DFT results

crystal & symmetry & system & theory & remark & result \\
\hline
BaCa2Ag4 & Immm & - & r²SCAN & - & elastic constant (C11) 43.5 GPa; elastic constant (C12) 29.4 GPa; elastic constant (C13) 26.1 GPa; elastic constant (C22) 61.5 GPa; elastic constant (C23) 35.1 GPa; elastic constant (C33) 65.1 GPa \\
Sr$_{6}$Ir(CN$_{2}$)$_{2}$N$_{3}$ & P2$_{1}$2$_{1}$2 & - & r²SCAN & - & shear modulus 29.2 GPa; Young's modulus 76.1 GPa; Poisson ratio 0.30; density 4.95 g/cm³; hydrostatic bulk modulus 63.5 GPa; universal anisotropy index 0.28 \\
HfGe$_{4}$Bi$_{5}$ & Pm & - & r2SCAN+rVV10 & - & density 9.05 g/cm³; energy above competing phases 102 meV/atom; cohesive energy 3.62 eV/atom; states at Fermi level 0.26 per eV per atom \\
Sc$_{6}$In$_{2}$O & P4/mmm & - & r²SCAN & - & net moment 0.00 μB per atom \\
RbScSbH & P3m1 & - & r²SCAN & - & energy of formation -0.62 eV per atom \\
Pa$_{2}$Os$_{2}$In & P4/mbm & - & r²SCAN & - & mean Bader charge (Pa) 1.45 e; mean Bader charge (Os) -1.41 e; mean Bader charge (In) -0.08 e \\
Pt$_{0.25}$W$_{0.75}$Se$_{2}$ & P6$_{3}$/mmc & chemically disordered alloy & HSE06 & The cell didn't keep the structure that is given, since its atoms lie 0.35 Å (rms) from their sites, so its values are those of a distorted form & calculated band gap 0.52 eV \\
Y3Si6N11 & P4bm & - & r²SCAN & - & isochoric specific heat at 298 K 0.518 J/(g K) \\